Simulation summary

| compound | space group | experimental value | theory | result |
|---|---|---|---|---|
| BiMn(AsO4)2 | I-4m2 | - | r²SCAN+U | E above hull 146 meV atom⁻¹; total DOS at the Fermi energy 0.32 per eV per atom; bare electronic specific heat coefficient γ 9.0 mJ/(mol K²); crystal density 5.90 g/cm3; E_form (SOC) -1.417 eV/atom |
| SrNiHfS₃ | P2₁/m, #11 | - | DFT (r2SCAN) | E above hull 58 meV atom⁻¹; atomization energy per atom 5.30 eV/atom; total DOS at the Fermi energy 0.14 per eV per atom; bare electronic specific heat coefficient γ 2.04 mJ/(mol K²); crystal density 5.82 g/cm3; E_form (SOC) -1.687 eV/atom |
| A-site-ordered perovskite EuCu₃Mn₄O₁₂ | - | - | r²SCAN+U | E above hull 0.0 meV atom⁻¹; total DOS at the Fermi energy 0.35 per eV per atom; bare electronic specific heat coefficient γ 16.4 mJ/(mol K²); crystal density 6.52 g/cm3 |
| ScCu₄ | I4/m, #87 | - | DFT (r2SCAN) | E above hull 32 meV atom⁻¹; atomization energy per atom 4.09 eV/atom; total DOS at the Fermi energy 0.30 per eV per atom; bare electronic specific heat coefficient γ 3.55 mJ/(mol K²); crystal density 7.50 g/cm3 |
| KPdBrF₂ | Cmcm, #63 | - | DFT (r2SCAN) | E above hull 40 meV atom⁻¹; atomization energy per atom 3.37 eV/atom; total DOS at the Fermi energy 0.23 per eV per atom; bare electronic specific heat coefficient γ 2.75 mJ/(mol K²); crystal density 4.67 g/cm3 |
| Ag₅Au₂Ga₂ | C2/m, #12 | - | DFT (r2SCAN) | E above hull 76 meV atom⁻¹; atomization energy per atom 3.01 eV/atom; total DOS at the Fermi energy 0.29 per eV per atom; bare electronic specific heat coefficient γ 6.03 mJ/(mol K²); crystal density 11.11 g/cm3; E_form (SOC) -0.028 eV/atom |
| Ba2Sr3Bi3 | P63/mcm | - | r²SCAN+rVV10 | E above hull 17 meV atom⁻¹; atomization energy per atom 3.34 eV/atom; total DOS at the Fermi energy 0.13 per eV per atom; bare electronic specific heat coefficient γ 2.40 mJ/(mol K²); crystal density 5.92 g/cm3; E_form (SOC) -1.084 eV/atom |
| Sc2Ti2N3 | C2/m | - | DFT (r2SCAN) | E above hull 41 meV atom⁻¹; atomization energy per atom 6.37 eV/atom; total DOS at the Fermi energy 0.38 per eV per atom; bare electronic specific heat coefficient γ 6.30 mJ/(mol K²); crystal density 4.50 g/cm3 |
| Ba3Ir4Zn2 | C2/m | - | DFT (r2SCAN) | E above hull 60 meV atom⁻¹; atomization energy per atom 4.47 eV/atom; total DOS at the Fermi energy 0.60 per eV per atom; bare electronic specific heat coefficient γ 12.78 mJ/(mol K²); crystal density 9.96 g/cm3; E_form (SOC) -0.299 eV/atom |
| K₄Np₃ZrS₈ | R3̄m, #166 | - | r²SCAN+rVV10 | E above hull 18 meV atom⁻¹; atomization energy per atom 4.95 eV/atom; total DOS at the Fermi energy 0.16 per eV per atom; bare electronic specific heat coefficient γ 6.1 mJ/(mol K²); crystal density 4.91 g/cm3; E_form (SOC) -1.844 eV/atom |
| Ni₃Sb | Pmmn, #59 | formation enthalpy -75.3 kJ/mol (δ) | DFT (r2SCAN) | E above hull 27 meV atom⁻¹; atomization energy per atom 4.23 eV/atom; total DOS at the Fermi energy 0.70 per eV per atom; bare electronic specific heat coefficient γ 6.60 mJ/(mol K²); crystal density 9.87 g/cm3; E_form (SOC) -0.096 eV/atom |
| YAu₂Sb | I4/mmm, #139 | - | DFT (r2SCAN) | E above hull 128 meV atom⁻¹; atomization energy per atom 4.03 eV/atom; total DOS at the Fermi energy 0.35 per eV per atom; bare electronic specific heat coefficient γ 3.28 mJ/(mol K²); crystal density 11.51 g/cm3; E_form (SOC) -0.648 eV/atom |
| Ba₂Pd₂Pt | Immm, #71 | - | DFT (r2SCAN) | E above hull 68 meV atom⁻¹; atomization energy per atom 4.27 eV/atom; total DOS at the Fermi energy 0.23 per eV per atom; bare electronic specific heat coefficient γ 2.70 mJ/(mol K²); crystal density 8.98 g/cm3; E_form (SOC) -0.658 eV/atom |
| La₅Rh | C2/m, #12 | - | DFT (r2SCAN) | E above hull 56 meV atom⁻¹; atomization energy per atom 4.44 eV/atom; total DOS at the Fermi energy 0.89 per eV per atom; bare electronic specific heat coefficient γ 12.54 mJ/(mol K²); crystal density 6.56 g/cm3 |
| YRh₄Si₂ | Pnma, #62 | - | DFT (r2SCAN) | E above hull 8 meV atom⁻¹; atomization energy per atom 6.03 eV/atom; total DOS at the Fermi energy 0.35 per eV per atom; bare electronic specific heat coefficient γ 5.81 mJ/(mol K²); crystal density 8.93 g/cm3 |
| VFeNiRu | Pmmm | - | DFT (r2SCAN) | E above hull 54 meV atom⁻¹; atomization energy per atom 5.23 eV/atom; total DOS at the Fermi energy 0.66 per eV per atom; bare electronic specific heat coefficient γ 6.24 mJ/(mol K²); crystal density 9.01 g/cm3 |
| CaAg2SnSe4 | Imma | - | DFT (r2SCAN) | E above hull 86 meV atom⁻¹; atomization energy per atom 3.36 eV/atom; total DOS at the Fermi energy 0.41 per eV per atom; bare electronic specific heat coefficient γ 7.68 mJ/(mol K²); crystal density 6.12 g/cm3; E_form (SOC) -0.711 eV/atom |
| LuRhGe | Pnma, #62 | - | DFT (r2SCAN) | E above hull 0.0 meV atom⁻¹; atomization energy per atom 5.59 eV/atom; total DOS at the Fermi energy 0.34 per eV per atom; bare electronic specific heat coefficient γ 2.43 mJ/(mol K²); crystal density 10.91 g/cm3 |
| Zr2TaRh3 | Immm | - | DFT (r2SCAN) | E above hull 12 meV atom⁻¹; atomization energy per atom 6.70 eV/atom; total DOS at the Fermi energy 0.41 per eV per atom; bare electronic specific heat coefficient γ 5.82 mJ/(mol K²); crystal density 10.58 g/cm3; E_form (SOC) -0.759 eV/atom |
| La₃As₂P | Immm, #71 | - | r²SCAN+rVV10 | E above hull 3 meV atom⁻¹; atomization energy per atom 5.55 eV/atom; total DOS at the Fermi energy 0.02 per eV per atom; bare electronic specific heat coefficient γ 0.30 mJ/(mol K²); crystal density 5.73 g/cm3 |
| La₂Mn₃CuGe₄ | P4̄m2, #115 | - | DFT (r2SCAN) | E above hull 15 meV atom⁻¹; atomization energy per atom 4.32 eV/atom; total DOS at the Fermi energy 0.53 per eV per atom; bare electronic specific heat coefficient γ 12.6 mJ/(mol K²); crystal density 6.84 g/cm3 |
| Ba₂Rh₆SnAs | R3̄, #148 | - | DFT (r2SCAN) | E above hull 71 meV atom⁻¹; atomization energy per atom 4.73 eV/atom; total DOS at the Fermi energy 0.98 per eV per atom; bare electronic specific heat coefficient γ 23.1 mJ/(mol K²); crystal density 8.57 g/cm3; E_form (SOC) -0.441 eV/atom |
| Zr₂Ni₃Ir₃ | Pmmm, #47 | - | DFT (r2SCAN) | E above hull 14 meV atom⁻¹; atomization energy per atom 6.45 eV/atom; total DOS at the Fermi energy 0.47 per eV per atom; bare electronic specific heat coefficient γ 8.88 mJ/(mol K²); crystal density 13.53 g/cm3; E_form (SOC) -0.601 eV/atom |
| Ca₂Pt₂GaSn₃ | Cm, #8 | - | DFT (r2SCAN) | E above hull 7 meV atom⁻¹; atomization energy per atom 4.31 eV/atom; total DOS at the Fermi energy 0.34 per eV per atom; bare electronic specific heat coefficient γ 6.40 mJ/(mol K²); crystal density 8.48 g/cm3; E_form (SOC) -0.780 eV/atom |